Simulation summary

the study of a defect (r2SCAN, against HSE06's band edges) gives interstitial H in Sc2SeS2 (Immm) a defect formation energy (DFE) with E_F at the center of the band gap, under defect-favoring growth conditions of 1.05 eV.